Calculated properties

Compound, Symmetry, System, experimental value, Method, Remark, Result
tetragonal Ca2ZnN2 (001)/cubic ZnS (100) interface, -, -, -, r2SCAN+rVV10, -, ideal work of separation (W_sep) 1.23 J m-2; minimum atom–atom distance between film and substrate 1.93 Å; interface dipole Δ -2.71 eV
KAgMg2Cl6, C2/c, -, -, r2SCAN+rVV10, -, mean atoms-in-molecules (AIM) basin volume for K 20.5 Å3; mean atoms-in-molecules (AIM) basin volume for Ag 24.6 Å3; mean atoms-in-molecules (AIM) basin volume for Mg 6.1 Å3; mean atoms-in-molecules (AIM) basin volume for Cl 36.1 Å3
Sr8PdIn2, C2/m, -, -, r2SCAN, -, product of resistivity and electron mean free path along the least favourable axis 60.3 ×10⁻¹⁶ Ω m²; degree of spin polarization of the current 10 %
Sr3TiRuO7, I4mm, -, -, r2SCAN, -, B_0 158 GPa
Tl5YF8, I-4, -, -, HSE06, -, calculated minimum direct band gap 3.97 eV; calculated E_g^SOC 3.78 eV; calculated smallest direct gap including spin–orbit coupling (SOC) 3.80 eV
Ca3CuAl3, C2/m, -, -, r2SCAN, -, "optical dielectric constant (real part, 633 nm) -8.5; imaginary part of the dielectric constant at a wavelength of 633 nm 13"
X1-Y2SiO5, -, "erbium on the yttrium site (Er_Y), Wyckoff position 4e (0.03, 0.13, 0.23), at the chemical potential limit most favorable to the defect", -, r2SCAN with HSE06 band edges, -, midgap formation energy 0.14 eV
C17H14Cu2I2NP, P-1, -, -, r2SCAN+rVV10, -, hole mass along the a-axis 2.9 m₀; hole effective mass along [010] 30 m₀
NbNiPd6, Fmmm, -, -, r2SCAN, -, bulk modulus under hydrostatic loading 194 GPa
Ba2Cu3Al5, Ibam, -, -, r2SCAN, -, electronic DOS at the Fermi energy 0.54 per eV per atom
Fe2AlB2 MAB phase, -, -, -, r2SCAN, without LO-TO splitting, highest-frequency Γ mode without LO–TO splitting 904 cm-1
Ca3Al2Se6, R3, -, -, BLYP, -, heat of formation -1.62 eV atom⁻¹
Na2AcPaSe4, P2/m, -, -, r2SCAN+rVV10, -, DOS at E_F with SOC 0.42 per eV per atom
CuCoSiS4, Imma, -, -, HSE06, -, calculated minimum direct band gap 1.54 eV; calculated E_g^SOC 1.43 eV
YMg6Hf, Cmmm, -, -, r2SCAN, -, volume-specific absorption cross-section σ_abs/V of a small sphere in H₂O (400–700 nm) 19 μm²/μm³; volume-specific absorption cross-section σ_abs/V of a small sphere in H₂O (700–1350 nm) 5.3 μm²/μm³
CsCuWTe4 (130), I-4, -, -, r2SCAN, -, E_surf 0.15 J m-2
Mg3RuAg2In3, P-62m, 99Ru Mössbauer effect, -, r2SCAN, -, Ru isomer shift δ (vs. Ru metal) -0.64 mm/s; Ru quadrupole interaction eQV_zz 0.24 mm/s; Ru-site V_zz 3.04 ×10²¹ V/m²; Ru quadrupolar asymmetry parameter η_Q 0.00
La6BiAs2S3, C2/m, -, -, r2SCAN+rVV10, -, mean Bader charge on lanthanum atoms 1.61 e; mean Bader charge on bismuth atoms -1.54 e; mean Bader charge on arsenic atoms -1.78 e; mean Bader charge on sulfur atoms -1.51 e
Hf2ZrGe, Cmcm, -, -, r2SCAN, -, stiffness matrix element C44 60.6 GPa; stiffness matrix element C55 91.2 GPa; stiffness matrix element C66 62.9 GPa
Sc3RhO, Cmcm, -, -, r2SCAN, -, calculated bandgap energy 0.00 eV
Cu2SiS3, Cmc21, copper vacancy (V_Cu), -, HSE06, -, ε(0/-) − E_v 0.12 eV; E_c − ε(0/-) 2.34 eV
Y3Ni2RhAs3, Cmcm, "(101) surface, no spin", -, r2SCAN, -, E_surf 1.40 J m-2
InGaO3 II, -, -, -, PET-OMAD-S (machine-learned potential), -, C44 89.86 GPa; Poisson's ratio (Hill) 0.314; longitudinal acoustic velocity (polycrystalline average) 6.476 km/s; aggregate shear-wave velocity V_S 3.370 km/s; Debye temperature (elastic) 496.2 K
V2B3, Cmcm, +1% uniaxial strain along [100], -, r2SCAN+rVV10, -, density of states N(E) averaged over approximately E_F ± 0.2 eV 0.382 states/eV per atom; energy difference ΔE with respect to the unstrained lattice 1.221 meV/atom; uniaxial stress σ (positive in tension) 4.626 GPa
AuSiAs, C2, -, -, r2SCAN, signs depend on the cell's orientation, piezoelectric strain constant d34 1.9 pC/N; piezoelectric strain constant d36 -10.8 pC/N
CoGeS, P21/c, "(100) surface, ending in S over Co", -, r2SCAN, -, mean of the two principal surface stresses (tension positive) -1.9 N/m
Sb3AsTe6 (10-1), P21/m, Te termination above Sb, -, r2SCAN+rVV10, -, calculated surface band gap 0.17 eV
Mg6PtBi2, P-62m, -, -, r2SCAN, -, imaginary dielectric function ε_2 (interband only) at 3 eV 15; imaginary dielectric function ε_2 (interband only) at 5 eV 5.4
BaLaNi2As2, P-3m1, -, -, r2SCAN, -, electronic DOS at the Fermi energy 0.33 per eV per atom
Sr2PtGe2, C2/m, -, -, r2SCAN, "metallic, and in good metals electrons carry most of the heat", ratio of bulk modulus to shear modulus 1.86; longitudinal sound velocity 3.81 km/s; transverse sound velocity 2.13 km/s; Debye velocity 2.37 km/s; T_D 239 K; minimum lattice contribution to the thermal conductivity 0.51 W/(m·K)
PbBi4Te7, P-3m1, -, "electron mass 0.29 m_e (strongly degenerate n-type, plasma edge reflectivity), electron mass 0.29 m_e (298 K, effective carrier mass, strongly degenerate n-type, plasma-edge reflectivity)", r2SCAN+rVV10, -, electron mass m* in the basal (ab) plane 0.18 m₀; electron mass parallel to the c-axis 2.9 m₀
C4H4O4Pb, P21/c, -, -, r2SCAN+rVV10, -, calculated bandgap energy 3.82 eV